1. Cs2(N3)Cl (P4/mbm): r2SCAN+rVV10 electron eff. mass (ab plane) 0.60 m₀, effective electron mass in the c direction 1.3 m₀
2. ZnTeO4 (C2/c): DFT-r2SCAN me* at 19° from c 0.29 m₀, me* along b 0.33 m₀, electron eff. mass (19° off the (100) normal) 0.52 m₀
3. SnGeO3 (R-3, #148): DFT-r2SCAN electron eff. mass (ab plane) 0.81 m₀, effective electron mass in the c direction 0.48 m₀
4. CdZnMnTe3 (Imm2, #44): r2SCAN+rVV10 conduction-band effective mass along a 0.24 m₀, me* along b 0.28 m₀, effective electron mass in the c direction 0.33 m₀